Zn$_4$B$_6$O$_{12}$Se [I$\bar{4}$3m, No. 217] / r²SCAN / centre of the most intense infrared absorption band 874 cm^-1 / absolute infrared intensity of the most intense band 12950 km/mol / IR intensity summed over all modes 20731 km/mol / highest polar LO phonon frequency 1138 cm^-1
Ca$_3$Zr$_2$O$_7$ [Cmcm, No. 63], holes / HSE06 with spin–orbit coupling / Seebeck coefficient S at room temperature and doping concentration 1e+18 cm⁻³ 586 uV/K / Seebeck coefficient S at room temperature and doping concentration 1e+19 cm⁻³ 391 uV/K / Seebeck coefficient S at room temperature and doping concentration 1e+20 cm⁻³ 221 uV/K / Seebeck coefficient S at room temperature and doping concentration 1e+21 cm⁻³ 126 uV/K
Cr$_2$AlC(0001)/YScO$_3$(110) interface / r2SCAN+rVV10 with HSE06 band edges (remark: this method failed a lab check: a barrier's change between two metals on one substrate) / n-type SBH 2.59 eV / p-type SBH 3.71 eV
NiNb$_{29}$N$_{50}$ [Amm2, No. 38] / r²SCAN / magnetization M 0.0 μ_B/atom